the Bethe-Salpeter equation for an X-ray absorption spectrum (on r2SCAN's bands) run on NF3 (trifluoramine) in Fd-3, element: F finished: cross-section at the first peak of the F K edge by the Bethe-Salpeter equation = 4.83 Mb